First-principles data

cubic Mg6PdO8 (space group Fm-3m) | r²SCAN | energy above hull 0.0 meV/atom | cohesive energy 4.98 eV/atom | density 4.22 g/cm³
orthorhombic Fe2CoPt6 (space group Fmmm) | r²SCAN | net moment 1.20 μB/atom
cubic Ta4Ni2C (space group Fd-3m) | r2SCAN, from the optical spectrum | plasma energy of the free electrons 1.84 eV
Ra2AuInO4 (space group P4/mmm) | r²SCAN | distance to the next valence band 0.00 eV
trigonal RbNaTiBr6 (space group P312) | HSE | computed band gap 2.93 eV
hexagonal ScBC (space group P63/mmc) | r²SCAN | energy of formation -0.66 eV/atom
rhombohedral Mg2Cr3VS8 (space group R-3m), calculated at 600 K | r²SCAN | frequency below which heat is carried in 100 nm grains (50%) 73 cm-1 | frequency below which heat is carried in 100 nm grains (90%) 218 cm-1
CoGeRuO6 (space group P-31c) | r2SCAN+U | rms displacement at 298 K (Co, c) 0.075 Å | rms displacement at 298 K (Co, perpendicular to c) 0.066 Å | rms displacement at 298 K (Ge, c) 0.072 Å | rms displacement at 298 K (Ge, perpendicular to c) 0.059 Å | rms displacement at 298 K (Ru, c) 0.065 Å | rms displacement at 298 K (Ru, perpendicular to c) 0.053 Å
alpha-krypton(II) fluoride, 2 GPa | SevenNet-0+D3(BJ) (machine-learned potential) | lowest optical phonon at the zone centre (negative if imaginary) 63.98 cm⁻¹
tetragonal IrPdSi (space group P4/nmm) | HSE | computed band gap 0.00 eV
Ti3O5F (space group P-1) | r2SCAN+U | energy above hull 20 meV/atom | density 4.12 g/cm³
orthorhombic Ba2SrGe6 (space group Immm) | r²SCAN | interband ε2 (0.5 eV) 5.2 | interband ε2 (0.75 eV) 2.5 | interband ε2 (1 eV) 2.0 | interband ε2 (1.25 eV) 3.9 | interband ε2 (1.5 eV) 9.0 | interband ε2 (2 eV) 12
YScO3 (space group Ibca), Zr on Y's site, site 8e at 0 0.25 0.04 | r2SCAN with HSE06 band edges | unpaired electrons (charge +1) 0.00 | unpaired electrons (charge 0) 1 | unpaired electrons (charge -1) 0.00 | unpaired electrons (charge -2) 1 | unpaired electrons (charge -3) 0.00
orthorhombic TlCuThSe3 (space group Cmcm), Mg on the Cu site (Mg(Cu)) | r2SCAN+rVV10 with HSE06 band edges (remark: further charges may be stable) | emission width at 300 K (hole capture at charge 0) 0.32 eV
orthorhombic ZrMoSi (space group Pnma) | r²SCAN | unscreened plasma energy of free electrons 3.03 eV | least unscreened plasma energy over polarisations 2.66 eV | lowest plasmon 19.77 eV | sunlight absorbed by an opaque piece 44 % | daylight through a 10 nm film 19 % | width of hyperbolic range 0.00 eV
orthorhombic MnCoB (space group Pmma), double counting: fixed, bands: r2scan, kelvin: 600 | r2SCAN+DMFT at 600 K with a fixed double counting, paramagnetic | paramagnet's gap by DMFT 0.0 eV | instantaneous local moment by DMFT 2.86 μB
orthorhombic Sc2Ga2Al (space group Fdd2) | r²SCAN | field gradient Vzz (Sc) -0.85 ×10²¹ V/m² | field gradient's asymmetry (Sc) 0.72 | quadrupole coupling size (Sc) 4.51 MHz | highest NQR line (Sc) 0.913 MHz | field gradient Vzz (Ga) 5.68 ×10²¹ V/m² | field gradient's asymmetry (Ga) 0.89
orthorhombic SrCaPb (space group Pnma), calculated at 600 K | r²SCAN | lattice thermal conductivity within one 100 nm grain (a) 0.54 W/(m K) | lattice thermal conductivity within one 100 nm grain (b) 0.66 W/(m K) | lattice thermal conductivity within one 100 nm grain (c) 0.55 W/(m K)
monoclinic Ba2TeSe5 (space group Cm) | r2SCAN and r2SCAN+rVV10 | highest polar longitudinal frequency 226 cm-1
orthorhombic NbPdCu2 (space group Pmmn) | r²SCAN | states at the Fermi level 0.55 per eV per atom
Hg2P3Cl (space group C2/c), at 300 K | r²SCAN | lattice thermal conductivity 1.6 W/(m K) | isotopically pure lattice thermal conductivity 1.6 W/(m K) | lattice thermal conductivity in 100 nm grains 1.2 W/(m K) | lattice thermal diffusivity 0.95 mm²/s | isochoric heat capacity 1.67 MJ/(m³ K) | heat capacity weighted anharmonic linewidth percent of frequency 2.6
tetragonal Nb2Ir2GaSb (space group I-42d), Sb vacancy (V(Sb)), under the most favorable growth conditions for the defect | r2SCAN with HSE06 band edges | formation energy with Fermi level at valence band top (charge +1) 3.31 eV | formation energy with Fermi level at valence band top (charge 0) 3.81 eV | formation energy with Fermi level at valence band top (charge -3) 6.93 eV
Y2Ni3ZnSi4 (space group P-4m2) | r²SCAN | interband ε2 (0.5 eV) 56 | interband ε2 (0.75 eV) 28 | interband ε2 (1 eV) 23 | interband ε2 (1.25 eV) 19 | interband ε2 (1.5 eV) 13 | interband ε2 (2 eV) 13
triclinic AgMo3O4(PO4)3 (space group P-1) | r2SCAN+U | energy of formation -2.10 eV/atom
monoclinic NiAsS4 (space group C2/m) | r2SCAN+rVV10 (remark: without LO-TO splitting) | top optical phonon 373 cm-1
(11-20)-oriented rhombohedral dilead trioxide surface (space group R-3), 8.6 Å thick layer | GGA-PBEsol | surface ionization energy 6.01 eV
monoclinic Cu2HgGeSe3S (space group Cm), mobile electrons | r2SCAN + SOC (remark: The undoped crystal's own electrons and holes change the coefficient by 10 μV/K or more up to 10¹⁸ per cm³ at 300 K, up to 10¹⁹ at 600 K and up to 10¹⁹ at 900 K, and the second set's often at heavier doping and lower temperature too. Those values hang on the gap, and on giving electrons and holes the same relaxation time. r2SCAN usually makes a gap too narrow. HSE06 gives these bands a gap of 0.58 eV) | highest power factor over relaxation time (with a coefficient of at least 100 microvolt per K, 600 K) 9.6 ×10¹⁰ W/(m K² s)
hexagonal Ta4CN3 (space group P-6m2), O on the N site (O(N)) (site 1 of 2), site fraction 1/12 | HSE | density of states within about 0.4 eV of the Fermi level 0.222 states/eV per atom
monoclinic LiNiNpS3 (space group P21/m) | r²SCAN | sizes of spin moments (with spin-orbit coupling, Ni) 1.04 μB | sizes of spin moments (with spin-orbit coupling, Np) 3.10 μB
Bi2Fe1.5Al2.5O9 (space group Pbam), random mixed crystal | HSE | computed band gap 3.80 eV
C23H38N2O (space group C2) | r2SCAN+rVV10 | field gradient Vzz (O) -12.2 ×10²¹ V/m² | field gradient's asymmetry (O) 0.70 | quadrupole coupling size (O) 7.55 MHz | highest NQR line (O) 2.10 MHz | field gradient Vzz (N) -10.4 ×10²¹ V/m² | field gradient's asymmetry (N) 0.05
monoclinic Hf4GeSb7 (space group Pm) | r²SCAN | adsorption energy of F by r2SCAN -2.283 eV